First-principles data

With DFT (r2SCAN), we obtain for SrZnOS [P63mc] an electron Fröhlich coupling constant of 1.22, an electron polaron binding energy E_p of 55 meV, an electron-polaron mass m_pol of 0.34 mₑ, a Fröhlich α (holes) of 2.46, a hole-polaron binding energy E_b of 114 meV and a polaron-renormalized hole effective mass of 2.3 mₑ.
With DFT (r2SCAN), we obtain for fluorite-type plutonium(II) hydride an interband ε_2 at 0.5 eV of 12, an interband ε_2 at 0.75 eV of 8.6, an interband ε_2 at 1 eV of 9.9, an interband ε_2 at 1.25 eV of 21, an interband ε_2 at 1.5 eV of 15 and an interband ε_2 at 2 eV of 9.2.